Simulation summary

We ran Boltzmann equation in r2SCAN on Rb₂LiGaF₆ in R3̄m, #166 and found that its mean width of the phonons, as a share of their frequency, at 300 K by the Boltzmann equation in r2SCAN is 8.06 %. When SrAg₂SiTe₄ in I222, #23 is calculated with Boltzmann equation in r2SCAN, the mean width of the phonons, as a share of their frequency, at 300 K by the Boltzmann equation in r2SCAN is 36.98 %.